DFT results

Within r2SCAN, Cu5Zn2Si in I4/mmm (remark: metallic, and in good metals electrons carry most of the heat) is found to have a B/G of 3.48, a compressional wave velocity of 4.97 km s⁻¹, a shear-wave speed c_s of 2.27 km s⁻¹, a v_m of 2.55 km s⁻¹, a Debye temperature of 332 K and a theoretical minimum κ_L of 1.0 W/mK.

Zn2WO4 in C2/c was studied in r2SCAN+U, where its heat of formation equals -1.71 eV atom⁻¹.

Within r2SCAN+rVV10, Yb2MgSe4 in Fd-3m is found to have an EFG V_zz (Mg) of -0.01 ×10²¹ V/m², an EFG V_zz (Se) of 2.15 ×10²¹ V/m² and a selenium electric field gradient (EFG) asymmetry parameter of 0.30.

Sn-119 Moessbauer spectrometry of ordered Au7Sn0.5Ge0.5 in Amm2 was studied in r2SCAN, where its Sn isomer shift relative to CaSnO3 or SnO2 equals 2.21 mm/s and its nuclear quadrupole splitting of Sn equals 0.09 mm/s.

Within r2SCAN+rVV10, K2LiTiAs2 in Ibam is found to have an average self-force constant of K of 33 N/m, an average self-force constant of Li of 37 N/m, an average self-force constant of Ti of 170 N/m and an average self-force constant of As of 99 N/m.

Within r2SCAN+rVV10, BiCrS3 in P21/m is found to have an in-plane conduction-band effective mass of 0.80 m₀, an electron DOS mass m_de of 1.2 m₀, an effective density of states at the conduction band edge at 300 K of 3.3e+19 per cm³, an energy difference from the first conduction band to the next with the same spin of 0.08 eV, an absolute energy difference between the majority- and minority-spin conduction band edges of 0.60 eV and a hole effective mass of 1.0 m₀.

A neutral V_Ru center in Ru4Si3 in Pnma (site 4c at 0.35 0.25 0.24, Ru-rich) was studied in r2SCAN, where its defect formation energy equals 1.52 eV.

Sc2HfSi2 in P4/mbm was studied in r2SCAN, where its average volume per atom equals 18.9 Å^3/atom.

Within r2SCAN, the (101) Pr3OsO7 surface in Cmcm (top layer O, then O and O, from the bulk band edges) (remark: 4f levels left out) is found to have a surface ionization potential of 5.16 eV.

YNiPb in P63/mmc was studied in PBEsol (remark: without LO-TO splitting), where its highest optical phonon frequency at Γ equals 192 1/cm.

Ag5Au2Zn in Pbam was studied in r2SCAN, where its nearest-neighbour bond length d(Au–Zn) equals 2.77 Å and its minimum Ag–Ag interatomic distance equals 2.84 Å.

FeGeF6 in P-1 (at 600 K) was studied in r2SCAN+U, where its phonon frequency below which 50% of the heat is carried equals 63 1/cm and its phonon frequency below which 90% of the heat is carried equals 360 1/cm.